- CuAu-ordered Ga2AsP: PET-OMat-S+D3(BJ) (machine-learned potential) unit cell volume 86.04 Å³, number of formula units Z 1
- trigonal NiRuCo in P3m1, trigonal: PBEsol volume of the unit cell 34.70 Å³, number of atoms in the cell 3, volume per atom 11.57 Å³
- hexagonal MnCd2S3 in P6_3mc, hexagonal: HSE06 (remark: not the ground state) unit cell volume (12 atoms) 294.7 Å³
- rhombohedral NiAl in R-3m, rhombohedral: HSE06 cell volume V (hexagonal axes) 73.70 Å³, number of atoms in the cell 6, volume per atom 12.28 Å³
- triclinic PtHfSe4 in P1, triclinic: rev-vdW-DF2 volume of the unit cell 561.9 Å³, number of formula units Z 4
- monoclinic ordered NbAs0.5P0.5 in Pc, monoclinic: B3LYP unit-cell volume 137.2 Å³, number of atoms in the cell 8, volume per atom 17.16 Å³
- hexagonal PtRe3 in P6_3/mmc, hexagonal: PBE volume of the unit cell (Z = 2) 119.6 Å³, volume per atom 14.95 Å³
- tetragonal ordered MgS0.25Se0.5Te0.25 in P-4m2, tetragonal: PET-OMat-S (machine-learned potential) unit cell volume (8 atoms) 221.1 Å³, volume per atom 27.64 Å³
- tetragonal Ga3Pt12Sb in P4/mmm, tetragonal: r2SCAN unit-cell volume (Z = 1) 245.4 Å³
- clinopyroxene CoSrGe2O6: HSE06 conventional cell volume (40 atoms) 506.4 Å³
- hexagonal FeS (iron(II) sulfide) in P6_3/mmc, hexagonal: SCAN+rVV10 volume of the conventional unit cell 49.65 Å³, number of atoms in the cell 4, volume per atom 12.41 Å³
- tetragonal In5LiSe8 in P-42m, tetragonal: r2SCAN+rVV10 unit cell volume (14 atoms) 392.1 Å³, volume per atom 28.01 Å³
- rhombohedral Ag4NaSb2 in R-3m, rhombohedral: PBE unit-cell volume (hexagonal axes, Z = 3) 490.3 Å³
- monoclinic Tl2OHCl in P2_1/m, monoclinic: vdW-DF-cx unit cell volume 208.5 Å³, number of atoms in the cell 10
- 1T-tantalum ditelluride in P-3m1, trigonal: HSE06+D3(BJ) volume of the unit cell (3 atoms) 73.29 Å³
- cubic TiTlAg3S4 in P-43m, cubic: BLYP volume of the unit cell (9 atoms) 264.0 Å³
- cubic Hf3MgN4 in Pm-3m, cubic: vdW-DF3-opt1 unit cell volume (8 atoms) 89.21 Å³, volume per atom 11.15 Å³
- tetragonal Ir5WMg2B2 in P4/mbm, tetragonal: r2SCAN conventional cell volume 268.0 Å³, number of formula units Z 2
- cubic Co (cobalt) in Fm-3m, cubic: r2SCAN conventional cell volume 43.29 Å³, number of atoms in the cell 4
- Heusler GaHfPd2: r2SCAN+D3 conventional cell volume 255.2 Å³, number of formula units Z 4
- hexagonal BiBa2Li2As in P-6m2, hexagonal: r2SCAN volume of the unit cell (Z = 1) 182.2 Å³
- MgCd3Te3Se in Pm: PET-MAD-S 1.6 (machine-learned potential) cell volume V 265.6 Å³, number of atoms in the cell 8
- trigonal AgNbAs2O8 in P-3m1, trigonal: r2SCAN volume of the unit cell 166.9 Å³, number of atoms in the cell 12
- rhombohedral Al3Ga2Pt3 in R-3m, rhombohedral: r2SCAN unit cell volume (hexagonal axes, Z = 3) 396.7 Å³, volume per atom 16.53 Å³
- orthorhombic Cd2MgSe2S in Cmc2_1, orthorhombic: r2SCAN+rVV10 cell volume V (24 atoms) 632.2 Å³
- rhombohedral Rh4Mn3Sb in R-3m, rhombohedral: r2SCAN+rVV10 unit cell volume (hexagonal axes) 349.0 Å³, number of atoms in the cell 24, volume per atom 14.54 Å³
- rhombohedral In2B5N6P in R3m, rhombohedral: HSE06 volume of the unit cell (hexagonal axes) 384.4 Å³, number of formula units Z 3
- Mn3FeOs4 in P4/mmm: r2SCAN unit cell volume 105.9 Å³, number of formula units Z 1
- ThSi2 in P6/mmm: PET-OMat (a learned potential that was trained on PBE), at its own relaxed structure and not DFT's unit cell volume (3 atoms) 61.47 Å³
- orthorhombic WGeSi in Fdd2, orthorhombic: r2SCAN unit cell volume 341.1 Å³, number of formula units Z 8, volume per atom 14.21 Å³
- orthorhombic Pd3Tl2Se4 in Fmmm, orthorhombic: r2SCAN+rVV10 unit cell volume (Z = 4) 853.2 Å³, volume per atom 23.70 Å³
- trigonal W3S2Se2Te2 in P3m1, trigonal: rev-vdW-DF2 cell volume 196.3 Å³, number of atoms in the cell 9